* monoclinic FeCo in P2_1/m: r2SCAN energy above hull 55 meV/atom, cohesive energy 4.86 eV/atom, states at Fermi level 0.45 per eV per atom, unenhanced Sommerfeld coefficient 2.14 mJ/(mol K²), density 8.37 g/cm³; vs lab value: FeCo (wairauite, Pm-3m): density 8.23 g/cm³ (calculated from X-ray cell)
* orthorhombic TiSe2 in Pnma: PBEsol+DMFT electronic heat capacity coefficient γ 0.537 mJ/(mol K²)
* orthorhombic ZrNb2Ru3 in Cmmm: r2SCAN energy above hull 74 meV/atom, cohesive energy 6.61 eV/atom, states at Fermi level 0.95 per eV per atom, unenhanced Sommerfeld coefficient 13.38 mJ/(mol K²), density 9.87 g/cm³
* tetragonal Zr4Fe4Si7 in I4/mmm: r2SCAN isochoric heat capacity (50 K) 38 J/(mol K), isochoric heat capacity (100 K) 153 J/(mol K), isochoric heat capacity (200 K) 282 J/(mol K), isochoric heat capacity (298 K) 327 J/(mol K), isochoric heat capacity (600 K) 362 J/(mol K), isochoric heat capacity (1000 K) 369 J/(mol K)
* monoclinic Cr2PaSe6 in C2/m: r2SCAN+rVV10 energy above hull 87 meV/atom, cohesive energy 4.38 eV/atom, states at Fermi level 0.33 per eV per atom, unenhanced Sommerfeld coefficient 7.11 mJ/(mol K²), density 6.17 g/cm³, formation energy with spin-orbit coupling -0.990 eV/atom
* δ′-NbN in P6_3/mmc: PET-OMAD-S (machine-learned potential) entropy at 298.15 K 32.44 J/(mol K); vs lab value: NbN (phase not stated): standard entropy 34.5 J/(mol K) (298 K)
* orthorhombic ScHf4Ti in Amm2, (100) plane strained biaxially by -2.4%: PBEsol+DMFT electronic heat capacity coefficient γ 10.950 mJ/(mol K²)
* cubic TaCo2Ga in Fm-3m, (001) plane strained biaxially by -2.4%: PBEsol+DMFT electronic heat capacity coefficient γ 24.240 mJ/(mol K²)